DFT results

With HSE06, we obtain for trigonal cesium gallium uranium bromide CsGaUBr6 (space group P-31c) a theoretical least direct gap of 2.64 eV.

Calculations on orthorhombic BaSrPH (space group Amm2) with r2SCAN+rVV10 yield a theoretical least direct gap of 1.45 eV.

With r²SCAN, we obtain for monoclinic barium samarium technetium nitride BaSmTcN4 (space group P21/m) (remark: 4f levels left out) a theoretical least direct gap of 2.06 eV.

With HSE06, we obtain for triclinic C14H13N5OZn (space group P-1) a theoretical least direct gap of 3.40 eV and a theoretical band gap with spin-orbit coupling of 3.40 eV.